Calculated properties

r²SCAN gives HfIr5Ga2 (P4/mmm, no. 123) a unit cell volume (8 atoms) of 116.6 Å³.